First-principles data

rhombohedral In3GaN4 (indium gallium nitride) (space group R-3m) was studied in HSE06, where its theoretical direct band gap equals 1.500 eV.